Simulation summary

HSE06 gives the carbon-vacancy pair (C(O)–Vac(O)) in cubic In2O3 (remark: the host may rearrange around C_O–v_O(+4)) a pairing energy (C(O)⁺² + Vac(O)⁺² -> (C(O)-Vac(O))⁺⁴, positive if bound) of -0.11 eV.
HSE06 predicts that the vacancy-hydrogen pair (Vac(Zn)–H(i)) in zinc-blende ZnS (#216) (remark: the host may rearrange around v_Zn–H_i(+1)) has a pairing energy (Vac(Zn)⁰ + H(i)⁺¹ -> (Vac(Zn)-H(i))⁺¹, positive if bound) of 1.47 eV.
HSE06 predicts that the aluminum-magnesium pair (Al(Hf)–Mg(Hf)) in HfO2 (#29) has a pairing energy (EF at midgap, positive if bound) of -0.11 eV and a pairing energy (EF at the CBM, positive if bound) of -0.11 eV.
HSE06 gives the aluminum-magnesium pair (Al(Si)–Mg(Si)) in beta-Si3N4 (remark: the host may rearrange around Al_Si–Mg_Si(+1)) a pairing energy (EF at the VBM, positive if bound) of 0.49 eV.
HSE06 predicts that the tin-fluorine pair (Sn(Si)–F(i)) in Si has a pairing energy (EF at the VBM, positive if bound) of -0.12 eV, a pairing energy (EF at midgap, positive if bound) of -0.12 eV, a pairing energy (EF at the CBM, positive if bound) of 0.08 eV and a pairing energy (neutral defects, positive if bound) of -0.01 eV.
HSE06 predicts that the carbon-calcium pair (C(O)–Ca(Zr)) in baddeleyite (ZrO2) has a pairing energy (C(O)⁺¹ + Ca(Zr)⁻² -> (C(O)-Ca(Zr))⁻¹, positive if bound) of 0.86 eV, a pairing energy (C(O)⁰ + Ca(Zr)⁻² -> (C(O)-Ca(Zr))⁻², positive if bound) of 0.23 eV and a pairing energy (C(O)⁻² + Ca(Zr)⁻² -> (C(O)-Ca(Zr))⁻⁴, positive if bound) of -1.39 eV.
PBE0 predicts that the germanium-tin pair (Ge(Si)–Sn(Si)) in alpha-quartz SiO2 (remark: the host may rearrange around Ge_Si–Sn_Si(-2); a lower state of Ge_Si–Sn_Si(-2) may be missing) has a pairing energy (Ge(Si)⁻¹ + Sn(Si)⁻¹ -> (Ge(Si)-Sn(Si))⁻², positive if bound) of 0.87 eV.
r²SCAN gives the aluminum-carbon pair (Al(C)–C(i)) in cubic diamond (C) (remark: the host may rearrange around Al_C–C_i(-3)) a pairing energy (Al(C)⁻¹ + C(i)⁻² -> (Al(C)-C(i))⁻³, positive if bound) of 2.15 eV.
r²SCAN gives the carbon-magnesium pair (C(N)–Mg(B)) in cubic BN a pairing energy (C(N)⁰ + Mg(B)⁰ -> (C(N)-Mg(B))⁰, positive if bound) of 1.41 eV, a pairing energy (C(N)⁰ + Mg(B)⁻¹ -> (C(N)-Mg(B))⁻¹, positive if bound) of 0.66 eV and a pairing energy (C(N)⁻¹ + Mg(B)⁻¹ -> (C(N)-Mg(B))⁻², positive if bound) of -2.29 eV.
HSE06 gives C on Ga's site next to interstitial F in wurtzite GaN (P63mc) (remark: C_Ga–F_i(+2) can rearrange into a lower defect; C_Ga–F_i can rearrange into a lower defect; F_i can rearrange into a lower defect) a pairing energy (C(Ga)⁺¹ + F(i)⁺¹ -> (C(Ga)-F(i))⁺², positive if bound) of 1.16 eV.
r²SCAN predicts that the boron-vacancy pair (B(Ge)–Vac(Ge)) in zinc-blende SiGe (ordered alloy) (remark: B_Ge–v_Ge(-1) can rearrange into a lower defect; v_Ge(0) can rearrange into a lower defect) has a pairing energy (B(Ge)⁻¹ + Vac(Ge)⁰ -> (B(Ge)-Vac(Ge))⁻¹, positive if bound) of 0.03 eV.
PBE0 predicts that the chlorine-vacancy pair (Cl(O)–Vac(Al)) in corundum (Al2O3) (remark: Cl_O–v_Al(+2) can rearrange into a lower defect; Cl_O–v_Al can rearrange into a lower defect; the host may rearrange around v_Al(+1); v_Al can rearrange into a lower defect) has a pairing energy (Cl(O)⁺¹ + Vac(Al)⁺¹ -> (Cl(O)-Vac(Al))⁺², positive if bound) of 2.80 eV.
PBE0 predicts that the boron-scandium pair (B(Al)–Sc(Al)) in AlN has a pairing energy (B(Al)⁺¹ + Sc(Al)⁰ -> (B(Al)-Sc(Al))⁺¹, positive if bound) of 0.42 eV and a pairing energy (B(Al)⁰ + Sc(Al)⁰ -> (B(Al)-Sc(Al))⁰, positive if bound) of 0.13 eV.
HSE06 predicts that Sn on Ga's site next to W on In's site in InGaZnO4 (P2/m) (an ordered alloy) (remark: Sn_Ga–W_In(+4) can rearrange into a lower defect; Sn_Ga–W_In(+4) may not be converged; W_In(+3) may not be converged) has a pairing energy (Sn(Ga)⁺¹ + W(In)⁺³ -> (Sn(Ga)-W(In))⁺⁴, positive if bound) of -0.76 eV.